Computed values

Within DFT (r2SCAN), Al$_{7}$Cu$_{2}$Fe in P4/mnc is found to have a unit cell volume of 575.2 Å³, a number of atoms in the cell of 40 and a volume per atom of 14.38 Å³.